DFT results

| Compound | Symmetry | Theory | Result |
|---|---|---|---|
| Li3H3P2 | Pm | PBEsol | unit cell volume (Z = 1) 111.1 Å³ |
| Na4CdP2 | P21/m | r2SCAN+rVV10 | unit cell volume 309.5 Å³; number of formula units Z 2; volume per atom 22.11 Å³ |
| CdZnGe2As4 | I-4 | LDA | unit cell volume 368.6 Å³; number of formula units Z 2 |
| LaBiO2Cl2 | P4/nmm | r2SCANh | unit cell volume 230.3 Å³; number of formula units Z 2 |
| Mo3Ni2 | C2/m | r2SCAN | unit cell volume 134.6 Å³; number of formula units Z 2 |
| Sc2BiGaO | P4/mmm | PBEsol | unit cell volume (5 atoms) 94.93 Å³; volume per atom 18.99 Å³ |
| TiNb3Pd8 | Immm | PET-MAD-S 1.6 (machine-learned potential) | unit cell volume (24 atoms) 378.6 Å³ |
| K4CaU3S12 | Im-3m | r2SCAN+rVV10 | unit cell volume 1098 Å³; number of formula units Z 2; volume per atom 27.44 Å³ |
| TiWRe2 | Fm-3m | r2SCAN | unit cell volume 242.1 Å³; number of atoms in the cell 16 |
| GaGeIO6 | P312 | r2SCAN | unit cell volume (Z = 1) 111.2 Å³ |
| NaSnAs | P63mc | r2SCAN+rVV10 | unit cell volume (6 atoms) 161.0 Å³ |
| InAl3N4 | Pmn21 | SevenNet-l3i5 (machine-learned potential) | unit cell volume 189.0 Å³; number of formula units Z 2; volume per atom 11.81 Å³ |